First-principles data

GaAl₂As₃ [I4̄m2] by PBE => unit cell volume (Z = 2) 284.6 Å³
SiSn [Cm] by GFN1-xTB (tight binding) => unit cell volume 321.2 Å³, number of atoms in the cell 12
Na₂WOCl₅ [I4mm] by MACE-MPA-0 (machine-learned potential) => unit cell volume (18 atoms) 532.6 Å³
Hf4N [Cmce] by MACE-MPA-0 (machine-learned potential) => unit cell volume 370.9 Å³, number of atoms in the cell 20, volume per atom 18.55 Å³
Ag₂Ru₅ [I4/mmm] by PBEsol => unit cell volume 200.0 Å³, number of atoms in the cell 14
Ni₄ZnSb [C2/m] by LDA => unit cell volume (12 atoms) 143.3 Å³
AlInN₂ [Cm] by LDA => unit cell volume 298.9 Å³, number of formula units Z 6
CuMgAlSe₃ [Cm] by PBEsol => unit cell volume 274.0 Å³, number of atoms in the cell 12, volume per atom 22.83 Å³
Mn2AlB2 [P4/mbm] by r2SCAN => unit cell volume (10 atoms) 87.70 Å³
HfNbAlC [P3m1] by SevenNet-l3i5 (machine-learned potential) => unit cell volume 252.0 Å³, number of formula units Z 4
Ti₄TaWAl₆ [C2/m] by PET-OMat-S (machine-learned potential) => unit cell volume (Z = 2) 386.6 Å³
ZrTiN₂ [P6̄m2] by PET-MAD-S 1.6 (machine-learned potential) => unit cell volume 43.15 Å³, number of formula units Z 1
BP [P-6m2] by rev-vdW-DF2 => unit cell volume (4 atoms) 63.85 Å³
RbLi₅Bi₂ [P3m1] by PBEsol => unit cell volume 213.6 Å³, number of formula units Z 1
rock-salt SnTe [Fm3̄m] by PET-OMat-S (machine-learned potential) => unit cell volume 262.7 Å³, number of formula units Z 4
Na₃Hg₅Sb [P6₃/mcm] by r2SCAN => unit cell volume (Z = 2) 456.7 Å³